Simulation summary

HfMo2O6 in #14 by r²SCAN → unit cell volume (36 atoms) 410.0 Å³
Li2ScGaTe4 in #82 by MACE-MPA-0 (machine-learned potential) → unit cell volume 522.1 Å³, number of atoms in the cell 16, volume per atom 32.63 Å³